{"formula": "Al2Sr3N4", "sg": "Pnna", "case": "p-type conduction", "xc": "r2SCAN + spin-orbit coupling", "thermopower S with 1e+18 carriers/cm³ at 600 K [uV/K]": 759, "thermopower S with 1e+19 carriers/cm³ at 600 K [uV/K]": 560, "thermopower S with 1e+20 carriers/cm³ at 600 K [uV/K]": 361, "thermopower S with 1e+21 carriers/cm³ at 600 K [uV/K]": 158}
{"formula": "AlIn3N4", "sg": "Cm", "case": "p-type conduction", "xc": "HSE06 + spin-orbit coupling", "thermopower S with 1e+18 carriers/cm³ at 600 K [uV/K]": 666, "thermopower S with 1e+19 carriers/cm³ at 600 K [uV/K]": 469, "thermopower S with 1e+20 carriers/cm³ at 600 K [uV/K]": 284, "thermopower S with 1e+21 carriers/cm³ at 600 K [uV/K]": 152}
{"formula": "In2Se2S", "sg": "C2/m", "case": "conduction-band electrons", "xc": "HSE06 + spin-orbit coupling", "thermopower S with 1e+18 carriers/cm³ at 600 K [uV/K]": -369, "thermopower S with 1e+19 carriers/cm³ at 600 K [uV/K]": -191, "thermopower S with 1e+20 carriers/cm³ at 600 K [uV/K]": -114}
{"formula": "double perovskite MgLaNaTeO6", "case": "p-type conduction", "xc": "r2SCAN + spin-orbit coupling", "thermopower S with 1e+18 carriers/cm³ at 600 K [uV/K]": 806, "thermopower S with 1e+19 carriers/cm³ at 600 K [uV/K]": 607, "thermopower S with 1e+20 carriers/cm³ at 600 K [uV/K]": 409, "thermopower S with 1e+21 carriers/cm³ at 600 K [uV/K]": 216}
{"formula": "AlIn3P4", "sg": "P-43m", "case": "p-type conduction", "xc": "r2SCAN + spin-orbit coupling", "thermopower S with 1e+18 carriers/cm³ at 600 K [uV/K]": 669, "thermopower S with 1e+19 carriers/cm³ at 600 K [uV/K]": 472, "thermopower S with 1e+20 carriers/cm³ at 600 K [uV/K]": 277, "thermopower S with 1e+21 carriers/cm³ at 600 K [uV/K]": 107}
{"formula": "GeO2", "sg": "Ama2", "case": "holes", "xc": "r2SCAN + spin-orbit coupling", "remark": "The holes are so heavy that they may hop rather than move in bands, which the calculation assumes", "thermopower S with 1e+18 carriers/cm³ at 600 K [uV/K]": 876, "thermopower S with 1e+19 carriers/cm³ at 600 K [uV/K]": 677, "thermopower S with 1e+20 carriers/cm³ at 600 K [uV/K]": 479, "thermopower S with 1e+21 carriers/cm³ at 600 K [uV/K]": 283}
{"formula": "langasite-type SnGa5La3O14", "case": "p-type conduction", "xc": "r2SCAN + spin-orbit coupling", "thermopower S with 1e+18 carriers/cm³ at 600 K [uV/K]": 807, "thermopower S with 1e+19 carriers/cm³ at 600 K [uV/K]": 608, "thermopower S with 1e+20 carriers/cm³ at 600 K [uV/K]": 410, "thermopower S with 1e+21 carriers/cm³ at 600 K [uV/K]": 214}
{"formula": "CaH2P2O7", "sg": "C2/c", "case": "holes", "xc": "HSE06 + spin-orbit coupling", "remark": "The holes are so heavy that they may hop rather than move in bands, which the calculation assumes", "thermopower S with 1e+18 carriers/cm³ at 600 K [uV/K]": 820, "thermopower S with 1e+19 carriers/cm³ at 600 K [uV/K]": 622, "thermopower S with 1e+20 carriers/cm³ at 600 K [uV/K]": 423, "thermopower S with 1e+21 carriers/cm³ at 600 K [uV/K]": 226}
{"formula": "BiSbTe3", "sg": "P2/m", "case": "p-type conduction", "xc": "r2SCAN + spin-orbit coupling", "remark": "The undoped crystal's own electrons and holes change the coefficient by 10 μV/K or more up to 10¹⁹ per cm³ at 300 K, up to 10²⁰ at 600 K and up to 10²⁰ at 900 K, and the second set's often at heavier doping and lower temperature too. Those values hang on the gap, and on giving electrons and holes the same relaxation time. r2SCAN usually makes a gap too narrow. HSE06 gives these bands a gap of 0.12 eV", "thermopower S with 1e+18 carriers/cm³ at 600 K [uV/K]": 53, "thermopower S with 1e+19 carriers/cm³ at 600 K [uV/K]": 114, "thermopower S with 1e+20 carriers/cm³ at 600 K [uV/K]": 178}
{"formula": "Rb2SrSe2O8", "sg": "R-3m", "case": "p-type conduction", "xc": "HSE06 + spin-orbit coupling", "remark": "The holes are so heavy that they may hop rather than move in bands, which the calculation assumes", "thermopower S with 1e+18 carriers/cm³ at 600 K [uV/K]": 878, "thermopower S with 1e+19 carriers/cm³ at 600 K [uV/K]": 679, "thermopower S with 1e+20 carriers/cm³ at 600 K [uV/K]": 481, "thermopower S with 1e+21 carriers/cm³ at 600 K [uV/K]": 283}
{"formula": "CaRh2O4", "sg": "Pnma", "case": "electrons", "xc": "HSE06 + spin-orbit coupling", "thermopower S with 1e+18 carriers/cm³ at 600 K [uV/K]": -624, "thermopower S with 1e+19 carriers/cm³ at 600 K [uV/K]": -428, "thermopower S with 1e+20 carriers/cm³ at 600 K [uV/K]": -245, "thermopower S with 1e+21 carriers/cm³ at 600 K [uV/K]": -129}
{"formula": "Al8SbAs7", "sg": "F-43m", "case": "p-type conduction", "xc": "r2SCAN + spin-orbit coupling", "thermopower S with 1e+18 carriers/cm³ at 600 K [uV/K]": 578, "thermopower S with 1e+19 carriers/cm³ at 600 K [uV/K]": 382, "thermopower S with 1e+20 carriers/cm³ at 600 K [uV/K]": 200, "thermopower S with 1e+21 carriers/cm³ at 600 K [uV/K]": 78}